Formula  Space group  System  Theory  Remark  Result  experiment
CdSn3S4  Pm-3m  -  LDA  -  calculated electronic band gap 0.00 eV  -
RuIrNi2Si8  P4/mmm  -  r2SCAN  -  phonon contribution to the basal-plane electrical resistivity at 300 K 19.57 μΩ cm; phonon-induced electrical resistivity in the c direction at 300 K 28.54 μΩ cm; dimensionless electron–phonon coupling λ_el-ph 0.545; electron mean free path (EMFP) at 300 K 7.188 nm  -
C8H18N2O4  C2/m  -  mTASK  doubtful  conduction-band effective mass 3.26 m_e  -
SnRbCl3  R-3  neutral tin antisite on the chlorine site, 30-atom supercell, referenced to the pure elements  LDA  doubtful: it includes the strain energy of another functional's geometry  formation energy 4.81 eV  -
tetragonal perovskite TiBaO3  -  titanium self-interstitial  HSE06  By its imaginary polar vibration the perfect crystal would distort at 0 K, and these numbers are for the undistorted form  (4+/3+) defect level above the top of the valence band 2.17 eV; (4+/3+) defect level below the bottom of the conduction band 1.18 eV  -
C2/c LuNbO4(110) on Fm-3m CaTe(100)  -  -  r²SCAN+rVV10 with HSE06 band edges  -  valence-band edge of LuNbO4 above that of CaTe -3.13 eV; conduction-band edge of LuNbO4 above that of CaTe 0.0500 eV  -
olivine Mn2GeO4  -  (100) surface plane, Mn termination above 2 O  r²SCAN+U  -  energy of occupied surface states above the valence band maximum 0.29 eV; azimuthally averaged tensile surface stress -1.3 N/m  -
La2PdCuSi2  P-6m2  -  r2SCAN  metallic, and in good metals electrons carry most of the heat  B/G ratio 2.18; longitudinal wave velocity 4.82 km s⁻¹; transverse speed of sound 2.57 km s⁻¹; average speed of sound 2.87 km s⁻¹; Debye characteristic temperature 305 K; κ_min 0.70 W m-1 K-1  -
kesterite Cu2CdGeSe4  I-4  -  GW (G₀W₀@r²SCAN)  -  calculated electronic band gap 0.35 eV  Cu2CdGeSe4 (α, stannite type, I-42m): band gap 1.2 eV
Ga5As3S3  Pmm2  conduction electrons  HSE06 with spin–orbit coupling  -  (PF/τ)_max (300 K) 3.5 ×10¹⁰ W/(m K² s); (PF/τ)_max (600 K) 12 ×10¹⁰ W/(m K² s); (PF/τ)_max (900 K) 26 ×10¹⁰ W/(m K² s)  -
β-HfMo2O8  C2/c  at 300 K  r2SCAN  -  median free path of the heat carriers 15 nm; median group speed of heat-conducting phonon modes 2.6 km s⁻¹; median lifetime of the phonons responsible for heat conduction 5.5 ps  -
Sr3Rh4Si4  I-43m  -  r2SCAN  -  stiffness coefficient c11 190 GPa; stiffness coefficient c12 70.5 GPa; stiffness coefficient c44 46.2 GPa  -
ZnCe2BaS5  I4/mcm  -  r2SCAN  -  magnitude of the Zn quadrupole coupling constant 8.36 MHz; Zn NQR frequency ν_NQR (highest line) 2.51 MHz  -
Al4P2I3Br3  I-4  -  PBE0  -  atomic volume 30.9 Å³/atom  -
Ge0.49Sb0.07Se0.31S0.13 glass  -  -  r2SCAN  a learned potential made the glass  static relative permittivity 19.4  -
YAl2CmO6  Imm2  -  HSE06  -  calculated E_g (direct) 5.04 eV; calculated fundamental gap including spin–orbit effects 4.60 eV  -
stannite CdCu2SiTe4  I-42m  fluorine incorporated on the tellurium sublattice, in the growth regime where the defect forms most readily  r²SCAN+rVV10 with HSE06 band edges  -  formation energy for E_F in the middle of the band gap 2.16 eV  -
C28H16N2  C2/c  at 4.5 GPa  r²SCAN+D3(BJ)  doubtful: the cell isn't fully relaxed  calculated lowest direct bandgap 1.534 eV  -
Bi2La3S  P-3m1  carbon incorporated on the sulfur sublattice, substitution level 1/4  HSE06  -  average DOS within approximately ±0.4 eV of the Fermi level 0.238 states/eV per atom  -
hafnon (HfSiO4)  -  complex of a silicon antisite on the hafnium site and the hydrogen interstitial  HSE06  -  (2+/+) defect level above the top of the valence band 0.33 eV; (2+/+) defect level below the bottom of the conduction band 6.91 eV; (+/-) defect level above the top of the valence band 3.97 eV; (+/-) defect level below the bottom of the conduction band 3.28 eV  -
Ac2HoRb3Te6  C2/m  -  r²SCAN+rVV10  4f levels left out  E above hull 13 meV/atom; crystal density 5.57 g/cm3  -
Mn2Tl3NaCl8  P-3m1  -  r²SCAN+U+rVV10  -  conduction-band effective mass parallel to the ab plane 1.6 m_e; c-axis electron effective mass 0.77 m_e  -
B8P4Br6  P-1  -  r²SCAN+rVV10  -  E above hull 294 meV/atom; cohesive energy (E_coh) 4.28 eV atom⁻¹; crystal density 2.70 g/cm3  -
Nb2Y2Ge2C  I4/mmm  -  r2SCAN  -  electric field gradient V_zz at Ge -3.32 ×10²¹ V/m²; electric field gradient asymmetry η at the germanium nucleus 0.00; magnitude of the Ge quadrupole coupling constant 15.8 MHz; Ge NQR frequency ν_NQR (highest line) 2.63 MHz; electric field gradient V_zz at C 1.98 ×10²¹ V/m²; electric field gradient asymmetry η at the carbon nucleus 0.00  -